Computed values

Zn$_3$Mo in #123 was studied in PBEsol+DMFT, where its coefficient of the T-linear term in the electronic heat capacity equals 5.308 mJ/(mol K²). Within PBEsol+DMFT, Hf2Ir2Co2InSn in P-4m2 (on the lattice of Hf2Ir2Co2ZnIn) is found to have a coefficient of the T-linear term in the electronic heat capacity of 49.336 mJ/(mol K²). Within PBEsol+DMFT, 2H-VSe2 in P63/mmc is found to have a coefficient of the T-linear term in the electronic heat capacity of 16.407 mJ/(mol K²). Within PBEsol+DMFT, SnNi$_8$Ge in #12 is found to have a coefficient of the T-linear term in the electronic heat capacity of 34.79 mJ/(mol K²). PtCo$_2$Ti in #123 was studied in PBEsol+DMFT, where its coefficient of the T-linear term in the electronic heat capacity equals 15.664 mJ/(mol K²). Within PBEsol+DMFT, Ni$_2$Co$_3$Ru$_3$ in #25 is found to have a coefficient of the T-linear term in the electronic heat capacity of 63.896 mJ/(mol K²). a (0 1 0)-oriented Sn$_2$AgNi$_3$Sb surface in #8 (4.1 Å film) was studied in PBEsol+DMFT, where its coefficient of the T-linear term in the electronic heat capacity equals 11.704 mJ/(mol K²). Within PBEsol+DMFT, Ba4CuAgAu2O8 in I4/mmm (at 5 GPa) is found to have a coefficient of the T-linear term in the electronic heat capacity of 24.61 mJ/(mol K²).